First-principles data

Compound; Space group; System; Functional; Remark; Result
In3AuP4; I-42m; -; PBEsol; -; minimum optical phonon frequency ω_min at the Γ point (imaginary modes negative) 55.42 cm-1
CaAgAu2Ga2; P-3m1; -; r2SCAN; -; "intensity reflection coefficient at 450 nm 57 %; intensity reflection coefficient at 550 nm 66 %; intensity reflection coefficient at 633 nm 63 %; intensity reflection coefficient at 650 nm 63 %"
MnTe2; P-3m1; freestanding sheet, 2 layers; r2SCAN+rVV10; -; cleavage energy 0.48 J/m^2
V2CoAl; I4/mmm; -; r2SCAN; -; "net magnetization 0.18 T; spin polarization at the Fermi level -22 %"
R-3m PtCoO2(0001) on F-43m GaP(111)B; -; -; r2SCAN+rVV10; this method failed a lab check: work of separation; work of interfacial separation 4.27 J/m^2
TlMnF6; R-3; on the lattice of TlCoF6; PBEsol; -; minimum optical phonon frequency ω_min at the Γ point (imaginary modes negative) 84.51 cm-1
Np; P4/nmm; (100) surface plane, 6.8 Å film; MS-B86bl; -; electronic DOS in a window of about ±0.2 eV centered on the Fermi energy 3.166 states/eV per atom
CeBr2Cl; P21/m; -; r2SCAN+U shifted to the HSE06 gap; -; "threshold energy for direct absorption of 1 per micrometer 4.50 eV; computed excess of the optical onset over the energy gap 0.04 eV; threshold energy for direct absorption of 10 per micrometer 6.11 eV; direct absorption coefficient at 589 nm 0.00 per μm; theoretical maximum power conversion efficiency of a 0.5 μm thick solar cell from direct absorption 0.0 %"